| formula | symmetry | functional | result |
|---|---|---|---|
| monoclinic ScAlO<sub>3</sub> | Cm | PBE | volume of the conventional unit cell 221.0 Å³; number of atoms in the cell 20 |
| tetragonal Ir<sub>5</sub>Ni | P4/mmm | r²SCAN | volume of the conventional unit cell (6 atoms) 82.11 Å³ |
| ThCuSn | Imm2 | r²SCAN | volume of the conventional unit cell 286.4 Å³; number of formula units Z 4 |
| RbAg2YCl6 | R-3 | LDA | volume of the conventional unit cell (hexagonal axes, 30 atoms) 856.8 Å³; volume per atom 28.56 Å³ |
| Ga3As2Sb | P3m1 | SevenNet-0 (machine-learned potential) | volume of the conventional unit cell (Z = 1) 154.1 Å³; volume per atom 25.68 Å³ |
| monoclinic Ti<sub>4</sub>PS<sub>5</sub> | C2/m | r²SCAN | volume of the conventional unit cell 357.0 Å³; number of formula units Z 2 |
| Ni2CuGa | P4/mmm | PBEsol | volume of the conventional unit cell 44.92 Å³; number of formula units Z 1; volume per atom 11.23 Å³ |
| hexagonal NbCu | P6<sub>3</sub>/mmc | r²SCAN | volume of the conventional unit cell 65.27 Å³; number of atoms in the cell 4 |
| trigonal Sr<sub>2</sub>PbSe<sub>3</sub> | P-3m1 | r²SCAN+rVV10 | volume of the conventional unit cell 180.2 Å³; number of atoms in the cell 6 |
| Ni2Zn2Ge | P-3m1 | r²SCAN-L | volume of the conventional unit cell 68.57 Å³; number of formula units Z 1 |
| triclinic GaC<sub>4</sub>N<sub>2</sub>H<sub>4</sub>I<sub>3</sub> | P-1 | r²SCAN+rVV10 | volume of the conventional unit cell 535.9 Å³; number of formula units Z 2; volume per atom 19.14 Å³ |
| hexagonal BaY<sub>2</sub>SnSe<sub>6</sub> | P-62m | r²SCAN | volume of the conventional unit cell (Z = 1) 334.4 Å³; volume per atom 33.44 Å³ |